Calculated properties

crystal & symmetry & functional & result \\
\hline
Sc2InYN4 & P4mm & DFT (LDA) & cell volume (8 atoms) 96.15 Å³ \\
Ti4Pd2SiGe3 & Amm2 & DFT (LDA) & conventional cell volume 297.9 Å³; number of formula units Z 2 \\
RuAlGa & Fdd2 & DFT-HSE06 & unit cell volume (Z = 8) 329.6 Å³ \\
Ba2Pd4AuSb3 & P-4m2 & DFT-PBEsol & cell volume V 231.5 Å³; number of formula units Z 1; volume per atom 23.15 Å³ \\
ZrTaSi & P4/nmm & DFT-PBEsol & cell volume (6 atoms) 106.6 Å³; volume per atom 17.77 Å³ \\
YbB6 & Pm-3m & r²SCAN+rVV10 & cell volume (7 atoms) 69.09 Å³ \\
ordered In0.5Ga0.5As & I-42d & r²SCAN+rVV10 & unit-cell volume (16 atoms) 402.2 Å³ \\
Mo2Sb3P2 & P-1 & r²SCAN+rVV10 & unit-cell volume 904.7 Å³; number of atoms in the cell 42; volume per atom 21.54 Å³ \\
In5GaPb4 & P4/m & DFT-r2SCAN & unit cell volume 277.4 Å³; number of formula units Z 1 \\
MgPd2Al5 & Immm & DFT-r2SCAN & unit cell volume (Z = 2) 273.6 Å³ \\
GeTe & F-43m & DFT-PBEsol & cell volume 302.8 Å³; number of atoms in the cell 8; volume per atom 37.86 Å³ \\
SrPdGa3 & Cmcm & DFT-r2SCAN & unit cell volume 403.0 Å³; number of atoms in the cell 20; volume per atom 20.15 Å³ \\
ThHfSn & P4/nmm & DFT-r2SCAN & unit cell volume 163.5 Å³; number of atoms in the cell 6 \\
YTaO4 & I-4m2 & AM05 & unit cell volume (Z = 2) 176.0 Å³ \\
LuAlO3 & C2/c & DFT-HSE06 & conventional cell volume 492.0 Å³; number of formula units Z 8 \\
RbFe2O2(PO4) & I-42d & DFT-r2SCAN & unit cell volume (40 atoms) 726.8 Å³ \\
Au & - & PW91 & unit cell volume 72.93 Å³; number of atoms in the cell 4 \\
CuGa2PSeS & C222_1 & DFT-PBEsol & unit cell volume 478.0 Å³; number of atoms in the cell 24; volume per atom 19.92 Å³ \\
Lu5ScIn2O & I4mm & MACE-MPA-0 (machine-learned potential) & unit-cell volume (18 atoms) 416.4 Å³ \\
Cs2La2S3 & R-3m & rev-vdW-DF2 & cell volume (hexagonal axes) 1516 Å³; number of atoms in the cell 42 \\
AgHg2TaF6 & P-31m & r²SCAN+rVV10 & volume of the conventional unit cell (Z = 1) 157.2 Å³ \\
Mn2TiSn & Fm-3m & DFT-r2SCAN & volume of the conventional unit cell 259.7 Å³; number of formula units Z 4 \\
cubic perovskite CsCaF3 & - & DFT-r2SCAN & unit cell volume (5 atoms) 92.15 Å³; volume per atom 18.43 Å³ \\
ZnSe & - & DFT-r2SCAN & volume of the unit cell (8 atoms) 181.3 Å³ \\
Ti3CN2 & C2/m & DFT-PBEsol & unit cell volume (24 atoms) 227.9 Å³; volume per atom 9.495 Å³ \\
LaRh & Cmcm & DFT-r2SCAN & conventional cell volume 188.8 Å³; number of atoms in the cell 8 \\
WMoN2 & P3m1 & PET-OMAD-S (machine-learned potential) & volume of the unit cell 158.2 Å³; number of atoms in the cell 16 \\
half-Heusler LiAlSi & - & DFT-r2SCAN & volume of the conventional unit cell 207.2 Å³; number of formula units Z 4 \\
MnPdGe & P-62m & DFT-r2SCAN & conventional cell volume 138.5 Å³; number of atoms in the cell 9 \\
BaSrMgLaTe4 & P2/m & DFT-HSE06 & cell volume V (8 atoms) 277.8 Å³ \\
K2InH5 & P4/mmm & DFT-HSE06 & conventional cell volume (Z = 1) 144.3 Å³ \\
Tl2BrCl & I4_1md & r²SCAN+rVV10 & volume of the unit cell 501.9 Å³; number of formula units Z 4 \\